Al2Ir2CoMnTi2 in P-4m2, #115 / r2SCAN meta-GGA / shear modulus: 86.4 GPa / Young's modulus: 222 GPa / ν: 0.28 / density: 9.67 g/cm³ / inverse volume compressibility: 171 GPa / universal anisotropy index A^U: 1.6
Fe2Th2Ge2N in C2/m, #12 / r2SCAN meta-GGA / shear modulus: 63 GPa / Young's modulus: 163 GPa
PoTe2 in P-3m1 / r2SCAN+rVV10 / shear modulus: 15 GPa / Young's modulus: 38 GPa
VTaB in Pnma, #62 / r2SCAN meta-GGA / shear modulus: 171 GPa / Young's modulus: 421 GPa / ν: 0.23 / density: 11.2 g/cm³ / inverse volume compressibility: 261 GPa / universal anisotropy index A^U: 0.14
Hg4Ca in I4/m, #87 / r2SCAN+rVV10 / shear modulus: 9 GPa / Young's modulus: 24 GPa
ordered Sr0.5Ca0.5CuO2 in I4/mmm, #139 / r2SCAN meta-GGA / shear modulus: 75.1 GPa / Young's modulus: 189 GPa / ν: 0.26 / density: 5.32 g/cm³ / inverse volume compressibility: 122 GPa / universal anisotropy index A^U: 0.99
ZrTaCu2Ge4 in P4mm / r2SCAN meta-GGA / shear modulus: 88.2 GPa / Young's modulus: 220 GPa / ν: 0.24 / density: 9.10 g/cm³ / inverse volume compressibility: 143 GPa / universal anisotropy index A^U: 0.30
CuAg2SiS4 in I-4, #82 / r2SCAN meta-GGA / shear modulus: 16.8 GPa / Young's modulus: 46.9 GPa / ν: 0.39 / density: 4.49 g/cm³ / inverse volume compressibility: 71.0 GPa / universal anisotropy index A^U: 0.85
ErMg2 in P63/mmc / r2SCAN meta-GGA / shear modulus: 26.5 GPa / Young's modulus: 66.8 GPa / ν: 0.26 / density: 4.72 g/cm³ / inverse volume compressibility: 46.3 GPa / universal anisotropy index A^U: 0.12
Cu2LaGeP in P4/nmm, #129 / r2SCAN meta-GGA / shear modulus: 57.3 GPa / Young's modulus: 146 GPa / ν: 0.28 / density: 7.13 g/cm³ / inverse volume compressibility: 109 GPa / universal anisotropy index A^U: 0.06
ordered Ta0.5Nb0.5V2 in F-43m, #216 / r2SCAN meta-GGA / shear modulus: 23.0 GPa / Young's modulus: 66.5 GPa / ν: 0.45 / density: 8.82 g/cm³ / inverse volume compressibility: 202 GPa / universal anisotropy index A^U: 0.04
sodium plumbite in Pbcn, #60 / r2SCAN meta-GGA / shear modulus: 15.7 GPa / Young's modulus: 40.7 GPa / ν: 0.30 / density: 5.49 g/cm³ / inverse volume compressibility: 31.1 GPa / universal anisotropy index A^U: 2.7
V2NbC in Cmcm, #63 / r2SCAN meta-GGA / shear modulus: 154 GPa / Young's modulus: 384 GPa
Pd2DySi in Pnma, #62 / r2SCAN meta-GGA / shear modulus: 52.5 GPa / Young's modulus: 140 GPa / ν: 0.33 / density: 9.62 g/cm³ / inverse volume compressibility: 138 GPa / universal anisotropy index A^U: 0.17
ordered LaSe0.75S0.25 in Cmmm, #65 / r2SCAN+rVV10 / shear modulus: 36.3 GPa / Young's modulus: 94.3 GPa / ν: 0.30 / density: 6.25 g/cm³ / inverse volume compressibility: 77.5 GPa / universal anisotropy index A^U: 3.2
Mn2Ge in P-62m, #189 / r2SCAN meta-GGA / shear modulus: 63.3 GPa / Young's modulus: 162 GPa / ν: 0.28 / density: 7.16 g/cm³ / inverse volume compressibility: 122 GPa / universal anisotropy index A^U: 1.4
Y6AgAl in I4/mmm / r2SCAN meta-GGA / shear modulus: 30.7 GPa / Young's modulus: 76.6 GPa / ν: 0.25 / density: 4.84 g/cm³ / inverse volume compressibility: 50.8 GPa / universal anisotropy index A^U: 0.88
C17H38N4O3 in P1, #1 / r2SCAN+rVV10 / shear modulus: 4.1 GPa / Young's modulus: 10.6 GPa / ν: 0.30 / density: 1.19 g/cm³ / inverse volume compressibility: 7.3 GPa / universal anisotropy index A^U: 2.7
TlKCS3 in Cc, #9 / r2SCAN+rVV10 / shear modulus: 8 GPa / Young's modulus: 21 GPa
Pb4PdRh in I422, #97 / r2SCAN+rVV10 / shear modulus: 29 GPa / Young's modulus: 78 GPa
HfZrO4 in P-4m2 / r2SCAN meta-GGA / shear modulus: 63.4 GPa / Young's modulus: 171 GPa / ν: 0.35 / density: 8.25 g/cm³ / inverse volume compressibility: 188 GPa / universal anisotropy index A^U: 7.2
VCdO3 in Pnma, #62 / r2SCAN+U / shear modulus: 34 GPa / Young's modulus: 92 GPa
Cu3AsTe4 in I-42m, #121 / r2SCAN+rVV10 / shear modulus: 22 GPa / Young's modulus: 59 GPa
ordered Hf2Sn0.5Si0.5C in P-6m2, #187 / r2SCAN meta-GGA / shear modulus: 104 GPa / Young's modulus: 256 GPa / ν: 0.23 / density: 11.2 g/cm³ / inverse volume compressibility: 159 GPa / universal anisotropy index A^U: 0.09
RhBe2B in Pnma / r2SCAN meta-GGA / shear modulus: 107 GPa / Young's modulus: 275 GPa
La3BiSe2 in P-3m1 / r2SCAN+rVV10 / shear modulus: 35.0 GPa / Young's modulus: 89.4 GPa / ν: 0.28 / density: 7.06 g/cm³ / inverse volume compressibility: 66.9 GPa / universal anisotropy index A^U: 2.3
GaAuSr2 in P21/m, #11 / r2SCAN meta-GGA / shear modulus: 13.1 GPa / Young's modulus: 35.0 GPa / ν: 0.34 / density: 6.03 g/cm³ / inverse volume compressibility: 35.7 GPa / universal anisotropy index A^U: 0.35
Bi2Ta3S6 in P63/mcm / r2SCAN meta-GGA / shear modulus: 29 GPa / Young's modulus: 76 GPa
TaMo2Te4Se2 in R3m / r2SCAN+rVV10 / shear modulus: 28.5 GPa / Young's modulus: 69.6 GPa / ν: 0.22 / density: 7.85 g/cm³ / inverse volume compressibility: 34.0 GPa / universal anisotropy index A^U: 2.7
Lu2BaSe4 in Pnma, #62 / r2SCAN+rVV10 / shear modulus: 33.9 GPa / Young's modulus: 85.8 GPa / ν: 0.26 / density: 6.94 g/cm³ / inverse volume compressibility: 60.3 GPa / universal anisotropy index A^U: 0.07 [measured: density 6.97 g/cm³ (CaFe2O4 type, X-ray)]
MnFrBr3 in P63/mmc, #194 / r2SCAN+U+rVV10 / shear modulus: 9.1 GPa / Young's modulus: 23.3 GPa / ν: 0.28 / density: 5.22 g/cm³ / inverse volume compressibility: 17.8 GPa / universal anisotropy index A^U: 1.2
Ir2Ti2La in I4/mmm, #139 / r2SCAN meta-GGA / shear modulus: 31.8 GPa / Young's modulus: 88.7 GPa / ν: 0.40 / density: 10.3 g/cm³ / inverse volume compressibility: 142 GPa / universal anisotropy index A^U: 0.17